Pt4IrRh4 (I4/mmm, tetragonal)
functional: r2SCAN
permittivity at 633 nm (ε1): -30
permittivity at 633 nm (ε2): 28

SrSi7N10 (Pc, monoclinic), V_Si, Wyckoff position 2a (0.84, 0.4, 0.59)
functional: r2SCAN with HSE06 band edges
transition level above valence band (-3/-4): 3.32 eV
transition level below conduction band (-3/-4): 2.00 eV